First-principles data

Formula, Symmetry, System, Method, Formation energy with Fermi level in mid gap [eV]
TiLiF5, C2/c, "native F interstitial, at the chemical potential limit most favorable to the defect", r²SCAN with HSE06 band edges, 0.58
cuprous sulfide (Cu2S), P4_32_12, "native S interstitial, at the chemical potential limit most favorable to the defect", r²SCAN with HSE06 band edges, 2.01